Simulation summary

Calculations on TlCu2GaSe4 in I-42m with HSE06 yield a unit cell volume (Z = 2) of 381.8 Å³ and a volume per atom of 23.86 Å³.
Calculations on Al7 Lu2 Mg1 in P-4m2 with PET-OMat-S (machine-learned potential) yield a unit cell volume (10 atoms) of 201.5 Å³.
Calculations on Ni1 Sc2 in Fd-3m with r2SCAN yield a unit cell volume (Z = 32) of 1756 Å³ and a volume per atom of 18.29 Å³.
With SevenNet-0+D3(BJ) (machine-learned potential), we obtain for C<sub>4</sub>H<sub>6</sub>N<sub>2</sub>S<sub>2</sub>Si in Pmmn a unit cell volume of 369.3 Å³, a number of formula units Z of 2 and a volume per atom of 12.31 Å³.
Calculations on Ge1 Hf1 S8 Zr2 in P-42m with SevenNet-l3i5 (machine-learned potential) yield a unit cell volume of 246.4 Å³ and a number of atoms in the cell of 12.
With HSE06+D3, we obtain for Sm2Mg2NiCuBi4 in R3m a unit cell volume (hexagonal axes) of 722.7 Å³, a number of atoms in the cell of 30 and a volume per atom of 24.09 Å³.
With PBE+U, we obtain for Ag1 Mn1 O3 Rb1 in Pna2<sub>1</sub> a unit cell volume of 407.5 Å³ and a number of atoms in the cell of 24.
Calculations on Cd2 Mg1 O6 Te1 in R3 with HSE06 yield a unit cell volume (hexagonal axes) of 368.7 Å³, a number of atoms in the cell of 30 and a volume per atom of 12.29 Å³.
Calculations on Br1 Cl1 O1 Rb4 in Cmcm with r2SCAN+rVV10 yield a unit cell volume of 962.4 Å³ and a number of atoms in the cell of 28.
With PBEsol, we obtain for ScMoN2 in Pmm2 a unit cell volume (Z = 1) of 41.75 Å³ and a volume per atom of 10.44 Å³.
Calculations on Ba2CaPbSe4 in P2/m with PET-OMat-S (machine-learned potential) yield a unit cell volume (8 atoms) of 261.6 Å³.
Calculations on Cu2 Mo1 Se4 in Ama2 with rev-vdW-DF2 yield a unit cell volume of 552.3 Å³ and a number of atoms in the cell of 28.
With rVV10, we obtain for SiSe2 in Ibam (remark: doubtful: it relaxed to a cell whose proportions differ from the given one's by over 8%) a unit cell volume (12 atoms) of 338.1 Å³ and a volume per atom of 28.18 Å³.
Calculations on C3 Zr4 in R-3m with r2SCAN yield a unit cell volume (hexagonal axes) of 315.0 Å³, a number of formula units Z of 3 and a volume per atom of 15.00 Å³.
With PBE, we obtain for WMo3Ru4 in P-6m2 a unit cell volume of 118.6 Å³ and a number of formula units Z of 1.
Calculations on Au1 Co3 Ni4 in Cm with EAM (force field) yield a unit cell volume of 188.9 Å³, a number of atoms in the cell of 16 and a volume per atom of 11.80 Å³.
Calculations on Sn1 Sr2 Te3 in Immm with r2SCAN+rVV10 yield a unit cell volume (12 atoms) of 426.7 Å³.
Calculations on Cl1 F3 Pd1 Rb2 in P1 with r2SCAN yield a unit cell volume of 165.7 Å³ and a number of formula units Z of 1.
Calculations on CsCl-type IrAl with r2SCAN+rVV10 yield a unit cell volume (Z = 1) of 26.64 Å³ and a volume per atom of 13.32 Å³.
Calculations on Cs1 Sb1 Se2 in P2<sub>1</sub>/c with r2SCAN+rVV10 yield a unit cell volume of 562.7 Å³ and a number of formula units Z of 4.
With SevenNet-l3i5 (machine-learned potential), we obtain for Ga1 Mg2 O6 V1 in R3 a unit cell volume (hexagonal axes) of 311.3 Å³ and a number of atoms in the cell of 30.
Calculations on Ga1 Hg1 S2 in I4/mcm with r2SCAN (remark: doubtful: two programs disagree under PBEsol) yield a unit cell volume of 362.5 Å³ and a number of atoms in the cell of 16.
Calculations on Bi6 Br1 Ni1 in C2/m with r2SCAN+rVV10 yield a unit cell volume (32 atoms) of 1023 Å³.
With PBEsol, we obtain for Cd5 Te7 Zn2 in Imm2 a unit cell volume of 903.1 Å³, a number of formula units Z of 2 and a volume per atom of 32.25 Å³.